formula; space group; system; theory; result
ZnHgMgSe3; P3m1; (11-20) in-plane biaxial strain of -3%, no out-of-plane cell relaxation; DFT-r2SCAN; lowest q = 0 optical phonon frequency ν_opt (minus sign if imaginary) 21.04 cm-1
GaZnRh2; P4/mmm; -; DFT-HSE06; lowest q = 0 optical phonon frequency ν_opt (minus sign if imaginary) 131.8 cm-1
AlGa2N2P; P3m1; -; PET-OMAD-S (machine-learned potential); lowest q = 0 optical phonon frequency ν_opt (minus sign if imaginary) 94.15 cm-1
Pd8TeS; P-4; -0.8% biaxial strain in the (001) plane; DFT-PBEsol; lowest q = 0 optical phonon frequency ν_opt (minus sign if imaginary) 63.69 cm-1
GaZn3Ba; I4mm; -; PET-OMat-S (machine-learned potential); lowest q = 0 optical phonon frequency ν_opt (minus sign if imaginary) 54.58 cm-1
FeFrF6; R-3m; fixed FrRuF6 cell; DFT-PBEsol; lowest q = 0 optical phonon frequency ν_opt (minus sign if imaginary) 17.57 cm-1
Hf2LiN3; P-3m1; -; DFT-PBEsol; "lowest q = 0 optical phonon frequency ν_opt (minus sign if imaginary) 74.01 cm-1; mean high-frequency relative permittivity 8.223; lattice thermal conductivity at room temperature, averaged over x, y and z 15.25 W/m-K; phonon thermal conductivity perpendicular to the c-axis at room temperature 19.66 W/m-K; phonon thermal conductivity along the c-axis at room temperature 6.438 W/m-K; mean κ_lat of the monoisotopic crystal at room temperature 15.38 W/m-K"
Cs2NaInI4; P2/m; -; DFT-r2SCAN; "lowest q = 0 optical phonon frequency ν_opt (minus sign if imaginary) 18.91 cm-1; mean high-frequency relative permittivity 3.395; isotropically averaged refractive index n(λ → ∞) 1.843"
NiAs-type CuSn; P63/mmc; +1.5% [0001]/[11-20] shear strain; DFT-HSE06; lowest q = 0 optical phonon frequency ν_opt (minus sign if imaginary) 98.08 cm-1
RhRbCs2F6; R-3; -; DFT-PBEsol; "lowest q = 0 optical phonon frequency ν_opt (minus sign if imaginary) 22.36 cm-1; mean high-frequency relative permittivity 2.559; isotropically averaged refractive index n(λ → ∞) 1.600; birefringence (n_e − n_o) 0.001"
SnSb2S2Te2; R3m; +0.8% [1-100] uniaxial strain; r2SCAN+rVV10; lowest q = 0 optical phonon frequency ν_opt (minus sign if imaginary) 17.50 cm-1
AuCsF6; R-3m; under biaxial strain of -1% in the (0001) plane; PET-MAD-S 1.6 (machine-learned potential); lowest q = 0 optical phonon frequency ν_opt (minus sign if imaginary) -63.06 cm-1